Computed values

Q: What does HSE06+D3 give for bytízite (Cu3SbSe3)?
A: The volume of the unit cell is 548.5 Å³ and the number of formula units Z is 4.

Task: estimate the HSE06 hybrid DFT result for monoclinic Cd2Sn2BiAs3 [C2, no. 5].
Answer: volume of the unit cell 488.5 Å³ and number of atoms in the cell 16

Task: estimate the MACE-MPA-0 (machine-learned potential) result for Nowotny–Juza LiZnP.
Answer: volume of the unit cell (12 atoms) 190.6 Å³

Q: What does r2SCAN meta-GGA give for NaYO2 [I41/amd]?
A: The volume of the unit cell (Z = 4) is 216.2 Å³ and the volume per atom is 13.51 Å³.

Task: estimate the HSE06 hybrid DFT result for AgCdGaTe2Se [Cc].
Answer: volume of the unit cell 727.3 Å³ and number of atoms in the cell 24

Q: What does MEAM (force field) give for tetragonal Ni2MnFe [P4/mmm, no. 123]?
A: The volume of the unit cell is 46.37 Å³ and the number of atoms in the cell is 4.

Q: What does DFT (PBEsol) give for orthorhombic Pb4S3Se [Pmmn, no. 59]?
A: The volume of the unit cell is 509.7 Å³ and the number of formula units Z is 2.

Q: What does PET-OMAD-S (machine-learned potential) give for cubic Ge5SiN8 [F-43m, no. 216]?
A: The volume of the unit cell is 540.5 Å³ and the number of formula units Z is 4.

Task: estimate the DFT (PBEsol) result for trigonal Au5Ag6In3 [P3m1, no. 156].
Answer: volume of the unit cell 251.9 Å³ and number of formula units Z 1

Q: What does r2SCAN meta-GGA give for rhombohedral Mg5HgGa3Al [R3m, no. 160]?
A: The volume of the unit cell (hexagonal axes) is 574.2 Å³, the number of formula units Z is 3 and the volume per atom is 19.14 Å³.

Task: estimate the PBEsol+D3(BJ) result for Cd5S2Te3 [I-4m2].
Answer: volume of the unit cell 583.6 Å³ and number of atoms in the cell 20

Q: What does SevenNet-0 (machine-learned potential) give for orthorhombic MgIn2 [Cmmm, no. 65]?
A: The volume of the unit cell is 299.8 Å³ and the number of atoms in the cell is 12.